DFT results

Nb2FeNiSn2 (space group I-42d) | r2SCAN | Nb-projected mean phonon frequency 184 1/cm | Fe-projected mean phonon frequency 249 1/cm | Ni-projected mean phonon frequency 223 1/cm | Sn-projected mean phonon frequency 159 1/cm
HfZrTiS6 (space group P3m1), -1.5% [11-20] uniaxial strain | rVV10 | volume 21.6 A^3/atom
Pt5GaP (space group P4/mmm), electrons | HSE06+SOC | Seebeck coefficient α for a doping density of 1e+18/cm³ at 900 K 2 uV/K | Seebeck coefficient α for a doping density of 1e+19/cm³ at 900 K 2 uV/K | Seebeck coefficient α for a doping density of 1e+20/cm³ at 900 K 1 uV/K | Seebeck coefficient α for a doping density of 1e+21/cm³ at 900 K -12 uV/K
Pd3Pb2Se2 (space group R-3m) | r2SCAN | CIELAB lightness L* 75 | a* value 0.00 | colour coordinate b* -1 | chroma (C*ab) 1